Computed values

## beta-BBO (BaB₂O₄)
DFT (r2SCAN) results
unit cell volume (hexagonal axes): 1738 Å³
number of formula units Z: 18

## PdAl₃₁Bi₁₆P₁₆ (space group C2)
r2SCAN+rVV10 results
volume of the unit cell (Z = 2): 3236 Å³

## Na₃GaO₃ (space group C2/m)
DFT (r2SCAN) results
unit-cell volume: 374.4 Å³
number of formula units Z: 4
volume per atom: 13.37 Å³

## Mg₃RuGa₃Ge₂ (space group P-62m)
DFT (r2SCAN) results
cell volume V (Z = 1): 154.8 Å³